Calculated properties

When Bi2Sn3Se6 (C2/m) is calculated with a learned potential, harmonic, at constant volume, on a structure that the potential relaxed and DFT didn't, the harmonic phonon heat capacity at 298 K calculated with a machine-learned potential is 270 J/(mol K).
When YPd2Be5 (P-6m2) is calculated with a learned potential, harmonic, at constant volume, on a structure that the potential relaxed and DFT didn't, the harmonic phonon heat capacity at 298 K calculated with a machine-learned potential is 157.6 J/(mol K).
When CaAl2O4 (P2_1/c) is calculated with a learned potential, harmonic, at constant volume, on a structure that the potential relaxed and DFT didn't, the harmonic phonon heat capacity at 298 K calculated with a machine-learned potential is 118.3 J/(mol K). Measurements on it find a heat capacity of 120.8 J/(mol K) (298.15 K).
When CsIrCl6 (R-3) (element: Cs) is calculated with a learned potential, harmonic, at constant volume, on a structure that the potential relaxed and DFT didn't, the harmonic phonon heat capacity at 298 K calculated with a machine-learned potential is 185.6 J/(mol K).
We ran a learned potential, harmonic, at constant volume, on a structure that the potential relaxed and DFT didn't on Cs3Pb2F7 (Cmc2_1) and found that its harmonic phonon heat capacity at 298 K calculated with a machine-learned potential is 284 J/(mol K).
When SrMn2O4 (Ama2) is calculated with a learned potential, harmonic, at constant volume, on a structure that the potential relaxed and DFT didn't, the harmonic phonon heat capacity at 298 K calculated with a machine-learned potential is 136.5 J/(mol K).
We ran a learned potential, harmonic, at constant volume, on a structure that the potential relaxed and DFT didn't on KCuAlF6 (P4mm) and found that its harmonic phonon heat capacity at 298 K calculated with a machine-learned potential is 183.6 J/(mol K).
We ran a learned potential, harmonic, at constant volume, on a structure that the potential relaxed and DFT didn't on BiGaO3 (Pmc21) and found that its harmonic phonon heat capacity at 298 K calculated with a machine-learned potential is 98.5 J/(mol K).
When Fe7O10 (P-1) is calculated with PET-OMat, harmonic, at constant volume, on a structure that the potential relaxed and DFT didn't, the harmonic phonon heat capacity at 298 K calculated with a machine-learned potential is 335 J/(mol K).
We ran PET-OMat, harmonic, at constant volume, on a structure that the potential relaxed and DFT didn't on RbK4Cl5 (Pmmn) and found that its harmonic phonon heat capacity at 298 K calculated with a machine-learned potential is 244 J/(mol K).
We ran a learned potential, harmonic, at constant volume, on a structure that the potential relaxed and DFT didn't on YPd5Be2 (I4/mmm) (element: Be) and found that its harmonic phonon heat capacity at 298 K calculated with a machine-learned potential is 181.6 J/(mol K).
When NaUVO6 (Cmcm) is calculated with PET-OMat, harmonic, at constant volume, on a structure that the potential relaxed and DFT didn't, the harmonic phonon heat capacity at 298 K calculated with a machine-learned potential is 175.5 J/(mol K).
We ran a learned potential, harmonic, at constant volume, on a structure that the potential relaxed and DFT didn't on SrLa2ON2 (Immm) and found that its harmonic phonon heat capacity at 298 K calculated with a machine-learned potential is 133.8 J/(mol K).
When ThBN (Cmcm) (element: B) is calculated with PET-MAD, harmonic, at constant volume, on a structure that the potential relaxed and DFT didn't, the harmonic phonon heat capacity at 298 K calculated with a machine-learned potential is 55.2 J/(mol K).
We ran a learned potential, harmonic, at constant volume, on a structure that the potential relaxed and DFT didn't on RbBaCuC4 (R3m) and found that its harmonic phonon heat capacity at 298 K calculated with a machine-learned potential is 142.1 J/(mol K).
We ran a learned potential, harmonic, at constant volume, on a structure that the potential relaxed and DFT didn't on K2MnSe4 (I-42d) and found that its harmonic phonon heat capacity at 298 K calculated with a machine-learned potential is 168.0 J/(mol K).